Computed values

Within r²SCAN, Mg8Ir2Au (C2/m) is found to have an absorption of a small sphere in water (400 to 700 nm) of 17 μm²/μm³ and an absorption of a small sphere in water (700 to 1350 nm) of 4.8 μm²/μm³. Within HSE, Y2AlVO6 (P2_1/c) is found to have a sizes of the largest moments within atomic spheres (V) of 1.50 μB. amorphous Si0.84Sc0.16O1.06N0.57 was studied in HSE (remark: a learned potential made the glass), where its calculated gap with tail states equals 4.571 eV. Ba5Ga5Sn (P-6m2) was studied in r²SCAN, where its plasma frequency equals 2.41 eV, its rms Fermi velocity equals 3.85 ×10⁵ m/s, its resistivity times mean free path equals 36.0 ×10⁻¹⁶ Ω m², its lowest plasma frequency equals 2.19 eV, its highest plasma frequency equals 2.51 eV and its resistivity times mean free path along best axis equals 34.1 ×10⁻¹⁶ Ω m². Cu2Sn (P4/nmm) was studied in r2SCAN+SOC (remark: doubtful), where its density of states within about 0.4 eV of the Fermi level equals 0.306 states/eV per atom. Within HSE06 + spin-orbit coupling, Na2PdC2 (P-3m1) is found to have a undoped carriers of each sign (900 K) of 1.8e+16 per cm³. Within r2SCAN+U+rVV10, CdCl2-type NiI2 (R-3m) is found to have a rms displacement along one axis at 298 K (Ni) of 0.120 Å and a rms displacement along one axis at 298 K (I) of 0.120 Å. Within r2SCAN+U, a neutral Y vacancy in Y2Co(SO4)2(TeO3)2 (P-1) (Y-rich) is found to have a change of net moment of 3 μB. K3GeTe3 (C2/c) was studied in r2SCAN+rVV10 shifted to the HSE06 gap, where its calculated onset above band gap equals 0.09 eV, its onset of direct absorption at 10 per μm equals 2.33 eV, its direct absorption at 589 nm equals 2.2 per μm and its efficiency of an ideal solar cell 0.5 μm thick by direct absorption equals 20.7 %. Within r2SCAN+rVV10, Na3LiNp2Te6 (C2/m) is found to have a magnetisation of 0.19 T. Within r²SCAN, LaPd4Al3 (C2/m) (+2% biaxial strain in the (0001) plane) is found to have a longest distance from La to its first shell of neighbours of 3.168 Å and a strain normal to the (0001) plane of -1.837 %. Within r2SCAN+rVV10, tetragonal La2O2Te(103) on cubic CdS(110) is found to have a work of separation of 0.70 J/m², a shortest distance across of 2.26 Å and an interface dipole of -1.32 eV.